Calculated properties

Ba2AlSi (Amm2) by r²SCAN => interband ε_2 averaged over 800–2500 nm 13
HoPd2Si (Pnma) by r²SCAN => interband ε_2 averaged over 800–2500 nm 32
Zr2VAlN (P4/mmm) by r²SCAN => interband ε_2 averaged over 800–2500 nm 26
La2Pd4AuP3 (P-4m2) by r²SCAN => interband ε_2 averaged over 800–2500 nm 25
Nb3PTe3 (P6_3/m) by r²SCAN => interband ε_2 averaged over 800–2500 nm 27
Ta2InC (P6_3/mmc) by r²SCAN => interband ε_2 averaged over 800–2500 nm 26
La2YGaN (P4/mmm) by r²SCAN => interband ε_2 averaged over 800–2500 nm 22
FePd6Au (P4/mmm) by r²SCAN => interband ε_2 averaged over 800–2500 nm 45
Ba3Pt4In4 (Immm) by r²SCAN => interband ε_2 averaged over 800–2500 nm 26
TiMoGe (Pmmn) by r²SCAN => interband ε_2 averaged over 800–2500 nm 41
LaCuSi (P-6m2) by r²SCAN => interband ε_2 averaged over 800–2500 nm 28
MnCo2 (P-3m1) by r²SCAN => interband ε_2 averaged over 800–2500 nm 26
Sc2RhAl (P4/mmm) by r²SCAN => interband ε_2 averaged over 800–2500 nm 19
BaPtAs2 (P2/m) by r2SCAN+rVV10 => interband ε_2 averaged over 800–2500 nm 5.3
Tb2Ru3Ge5 (Ibam) by r²SCAN => interband ε_2 averaged over 800–2500 nm 26
Zr2CTe (R3m) by r²SCAN => interband ε_2 averaged over 800–2500 nm 26